Simulation summary

r²SCAN+rVV10 gives the (001) surface of TiNb3S8 (P2/m) a surface energy of 0.2 J/m².
AMSET without the carriers' screening of phonons (r²SCAN's bands fitted to HSE06's, with spin-orbit coupling) gives monoclinic Ag2ZnGeS4 (Pc) (temperature: 600, bands: hse06, carriers: electrons, doping: 19) a Seebeck coefficient with 10¹⁹ electrons per cm³ at 600 K by AMSET of -198 μV/K, a peak power factor with electrons at 600 K by AMSET of 4.3 μW/(cm K²), a peak power factor with electrons at 600 K by AMSET along the best axis of 4.6 μW/(cm K²), a ratio of the best axis's peak power factor with electrons at 600 K by AMSET to the worst axis's at that doping of 1.1 and a peak figure of merit with electrons at 600 K for an assumed lattice of 0.22.
HSE06+SOC gives monoclinic Ge5SeS4 (C2/m) a undoped conductivity over relaxation time (third, 300 K) of 0.094 ×10¹⁸ per Ω m s, a undoped conductivity over relaxation time (third, 600 K) of 1.1 ×10¹⁸ per Ω m s and a undoped conductivity over relaxation time (third, 900 K) of 3.2 ×10¹⁸ per Ω m s.
r2SCAN predicts that monoclinic Y2HfZrAs4 (P2/m) has a bulk modulus of 104 GPa.